monoclinic Cr3Tl2S6 (space group C2/m) was studied in r²SCAN, where its states at Fermi level with spin-orbit coupling equals 0.15 per eV per atom.